DFT results

hybrid DFT (HSE06) gives SrAgAsO4 (space group Cmcm) a conventional cell volume of 429.8 Å³, a number of atoms in the cell of 28 and a volume per atom of 15.35 Å³. r²SCAN-L gives CuPS (space group Pmn2_1, orthorhombic) a unit cell volume of 97.94 Å³ and a number of atoms in the cell of 6. DFT (r2SCAN) gives LaMgPt2Ga (space group I-4m2, tetragonal) a volume of the conventional unit cell (10 atoms) of 203.1 Å³. DFT (r2SCAN) predicts that ZrPtSi (space group F-43m, cubic) has a unit-cell volume (12 atoms) of 227.8 Å³. DFT-PBEsol gives Pd3Ag (space group Cmmm, orthorhombic) a unit cell volume (Z = 2) of 120.0 Å³. DFT (r2SCAN) predicts that Tl3(SeO4)F (space group P-43m) has a unit cell volume (9 atoms) of 184.0 Å³ and a volume per atom of 20.45 Å³. PET-MAD-S 1.6 (machine-learned potential) gives Ag4Cd2SnGeS8 (space group Pm, monoclinic) a unit cell volume of 380.1 Å³ and a number of formula units Z of 1. DFT-PBEsol gives InGaSb2 (space group P3m1, trigonal) a unit-cell volume of 125.4 Å³ and a number of formula units Z of 1. PET-OMat-S (machine-learned potential) gives Nb5Cr (space group Cmmm, orthorhombic) a volume of the conventional unit cell of 207.0 Å³ and a number of atoms in the cell of 12. HSE06+D3(BJ) gives WMo2TiSe8 (space group P3m1, trigonal) a volume of the unit cell of 231.0 Å³, a number of atoms in the cell of 12 and a volume per atom of 19.25 Å³. DFT (r2SCAN) gives Ge2SiO6 (space group P-31m, trigonal) a conventional cell volume of 77.04 Å³ and a number of formula units Z of 1. DFT (r2SCAN) gives LiMn2TaO6 (space group R3, rhombohedral) a cell volume (hexagonal axes) of 314.4 Å³ and a number of atoms in the cell of 30. MEAM (force field) gives Co3Ni2 (space group C2/m) a unit-cell volume of 110.4 Å³, a number of formula units Z of 2 and a volume per atom of 11.04 Å³. PET-OMat-S (machine-learned potential) gives Hf4Mo (space group R-3m, rhombohedral) a unit cell volume (hexagonal axes) of 310.8 Å³ and a number of formula units Z of 3. r²SCAN+rVV10 gives LiRh4In5 (space group C2/m, monoclinic) a cell volume of 327.8 Å³ and a number of formula units Z of 2. DFT (r2SCAN) predicts that Sm3CoGaS7 (space group P63) has a unit cell volume (24 atoms) of 511.2 Å³ and a volume per atom of 21.30 Å³.